Q: What does r²SCAN+U give for ordered Sr$_{2}$CuW$_{0.8}$Mo$_{0.2}$O$_{6}$ (space group I4/m)?
A: The principal EFG component V$_{zz}$ at the Mo site is -3.11 ×10²¹ V/m², the electric field gradient asymmetry η at the molybdenum nucleus is 0.14, the Mo quadrupolar coupling magnitude is 1.65 MHz and the highest-frequency Mo NQR line is 0.494 MHz.

Task: estimate the r2SCAN result for intermetallic Sc$_{2}$Co$_{3}$Zn (space group P6$_{3}$/mmc).
Answer: Sc 3d PDOS at E$_{F}$ (states/eV/Sc atom) 0.61, Co 3d PDOS at E$_{F}$ (states/eV/Co atom) 0.42 and Zn 3d PDOS at E$_{F}$ (states/eV/Zn atom) 0.012

Task: estimate the r2SCAN result for intermetallic ScZr$_{2}$Ir$_{3}$ (space group P$\bar{3}$m1).
Answer: Fermi-level DOS including spin-orbit effects 0.84 per eV per atom and cohesion energy calculated with SO coupling 6.65 eV atom⁻¹

Task: estimate the r2SCAN result for cubic Laves phase ThMg$_{2}$ (remark: metallic, and in good metals electrons carry most of the heat).
Answer: electronic contribution to the thermal conductivity at 300 K (Wiedemann–Franz law) 13 W m⁻¹ K⁻¹, B/G 2.48, speed of sound (longitudinal) 3.64 km/s, transverse sound velocity 1.86 km/s, v$_{m}$ 2.09 km/s, Debye temperature T$_{D}$ 209 K and κ$_{min}$ 0.47 W m⁻¹ K⁻¹

Task: estimate the r²SCAN+rVV10 result for the Ti$_{3}$AlN(100) [Pm$\bar{3}$m]/MgO(100) [Fm$\bar{3}$m] interface.
Answer: shortest interatomic distance across the interface 2.08 angstrom and interface dipole barrier 2.03 eV

Task: estimate the r2SCAN result for the cerium neptunium hafnium nitride Ce$_{2}$NpHfN$_{6}$ (space group P2$_{1}$/c).
Answer: net magnetic moment μ 0.00 Bohr magnetons per atom

Q: What does r²SCAN+rVV10 with HSE06 band edges give for vanadium substituting for As in stibioclaudetite (SbAsO$_{3}$) (space group P2$_{1}$/c)?
A: The zero-phonon line (ZPL) for electron capture at q = +1 is 2.51 eV, the Franck–Condon relaxation energy on electron trapping by the +1 charge state is 0.83 eV, the average vibrational quantum for electron capture by a centre of charge +1 is 68 meV, the classical electron capture barrier for charge state +1 is 0.85 eV, the luminescence peak if a centre of charge +1 captures an electron radiatively is 1.68 eV and the full width at half maximum of the emission band at 300 K for electron capture at charge +1 is 0.60 eV.

Task: estimate the r2SCAN result for amorphous Si-Sr-Ta-O (cation ratio Si:Sr:Ta = 81:13:6) (remark: a learned potential made the glass).
Answer: form. energy -2.973 eV atom⁻¹

Task: estimate the PET-OMAD-S (machine-learned potential) result for intermetallic Pd$_{2}$AuCu$_{3}$ (space group P4/mmm).
Answer: elastic stiffness c11 161.2 GPa, elastic stiffness c12 172.9 GPa, elastic stiffness c13 155.5 GPa, elastic stiffness c33 198.4 GPa and elastic stiffness c44 94.44 GPa

Q: What does r2SCAN give for Sc2HgS4 (space group Fd-3m)?
A: The E above hull is 0.0 meV atom⁻¹, the cohesive energy per atom is 4.55 eV atom⁻¹, the density is 4.42 g cm⁻³ and the spin-orbit-corrected formation energy per atom is -1.650 eV atom⁻¹.

Task: estimate the r2SCAN result for intermetallic ScCuIn$_{2}$ (space group I4/mmm).
Answer: closest Cu–In contact distance 2.69 angstrom, closest Sc–Cu contact distance 2.84 angstrom and closest Sc–In contact distance 3.10 angstrom

Q: What does r2SCAN give for the calcium manganese arsenide CaMnAs$_{2}$ (space group P4/nmm)?
A: The σ$_{abs}$/V for a small spherical nanoparticle in water at λ = 400–700 nm is 19 μm²/μm³ and the σ$_{abs}$/V for a small spherical nanoparticle in water at λ = 700–1350 nm is 7.8 μm²/μm³.